Calculated properties

Pd2BaSe4 [No. 11] was studied in r²SCAN+rVV10, where its cell volume per atom equals 25 Å³ per atom.

A (001) film of VRh (about 13 Å thick (on the ordered crystal's own axes), with Ir for the outermost Rh) was studied in DFT (r2SCAN), where its vacuum work function equals 5.0 eV.

Within r²SCAN+rVV10 with HSE06 band edges, P21/m ZrSe3(101) on I-42d CdGeAs2(100) is found to have a valence band lineup (film measured from the substrate) of -0.70 eV and a conduction band lineup (film measured from the substrate) of -0.21 eV.

Within r²SCAN+U, NpNaRbCl6 [No. 163] is found to have an occupied Cl 3p band center relative to the valence band maximum of -1.43 eV.

Within r²SCAN shifted to the HSE06 gap+SOC, PbTl2Te2 [No. 166] is found to have a n∞ of 5.32, an optical permittivity ε_opt of 28.3, a 589 nm refractive index of 5.61, a birefringence Δn at long wavelengths of 0.811, an optical birefringence at 589 nm of 0.555 and a direct absorption onset at α = 1 μm⁻¹ of 0.25 eV.

Within DFT (r2SCAN), La3PdNi2 [P4/mmm] is found to have a ρ of 7.739 g/cm^3, an average nearest-neighbour interatomic distance of 3.079 angstrom, an a-axis lattice constant of 3.568 angstrom, a length of lattice vector c of 10.79 angstrom and a mean first-shell distance ⟨R⟩ for the La site of 3.265 angstrom.

Within r²SCAN+U, V5CuO12 [No. 5] is found to have a bulk modulus B of 72 GPa.

Within DFT (PBEsol), Hf substituting for Al in B2 CoAl [Pm-3m] (3.7% Hf) is found to have an electronic density of states near the Fermi level (within about 0.4 eV) of 0.527 states/eV per atom.

Pd8AsS2 [No. 12] was studied in DFT (r2SCAN), where its imaginary part of the interband dielectric function at 3 eV equals 13 and its imaginary part of the interband dielectric function at 5 eV equals 6.5.

Within r²SCAN with HSE06 band edges, a vanadium dopant on a zinc site in BeZn3Se4 [No. 121] (4d (0, 0.5, 0.25), growth limit minimizing the defect's ΔHf) is found to have an energy of formation for net charge -3 with the electron chemical potential at the VBM of 11.16 eV.

Within DFT (r2SCAN), Zr3AsN [No. 63] is found to have an unscreened Drude ħω_p of 3.15 eV, a lowest principal unscreened plasma frequency of 2.33 eV, a lowest bulk plasmon energy of 18.82 eV, a −ε1/ε2 at 633 nm of 0.07, a solar absorptance of an opaque sample of 44 % and a light transmittance τv of a 10 nm layer of 24 %.

Within DFT (r2SCAN), Ni5Sc [No. 191] is found to have a root-mean-square displacement of Sc along one axis at 0 K of 0.052 angstrom and a root-mean-square displacement of Ni along one axis at 0 K of 0.041 angstrom.

Sn4PtNi3Sr2 [No. 115] was studied in DFT (r2SCAN), where its absorption cross section per unit volume of a small sphere in water from 400 to 700 nm equals 28 μm²/μm³ and its absorption cross section per unit volume of a small sphere in water from 700 to 1350 nm equals 6.1 μm²/μm³.

Within hybrid DFT (HSE06), Ga2GeSe [No. 122] (P = 2 GPa) is found to have a lowest optical phonon frequency at Γ (imaginary shown as negative) of 66.88 cm⁻¹.

Electrons in ZnBeSi2As4 [No. 82] was studied in r²SCAN+SOC, where its (S²σ/τ)_max at T = 300 K equals 13 ×10¹⁰ W/(m K² s), its (S²σ/τ)_max at T = 600 K equals 36 ×10¹⁰ W/(m K² s) and its (S²σ/τ)_max at T = 900 K equals 74 ×10¹⁰ W/(m K² s).

RbCaTiBr6 [C2/c] was studied in r²SCAN+U+rVV10 shifted to the HSE06 gap, where its refractive index at 589 nm at 23° to the c axis equals 1.79, its index of refraction at 589 nm along a principal axis tilted 24° from a equals 1.82 and its refractive index at 589 nm for light polarized along b equals 1.83.